VCo2Se4 [C2/m] / r2SCAN meta-GGA / elastic constant (C44) 48.9 GPa / elastic constant (C55) 47.6 GPa / elastic constant (C66) 56.2 GPa / elastic constant (C15) -9.4 GPa / elastic constant (C25) -0.3 GPa / elastic constant (C35) 4.6 GPa
chalcopyrite magnesium silicon diphosphide / r2SCAN meta-GGA / mean on site force constant (Mg) 101 N/m / mean on site force constant (Si) 242 N/m / mean on site force constant (P) 189 N/m
Pa2O5H2 [Cmmm] / r2SCAN shifted to the HSE06 gap with spin–orbit coupling / refractive index at 589 nm (along a) 1.90 / refractive index at 589 nm (along b) 2.04 / refractive index at 589 nm (along c) 2.07
SnAu2Sb [R-3m] / BEEF-vdW (remark: without LO-TO splitting) / highest zone-center phonon frequency 98 cm-1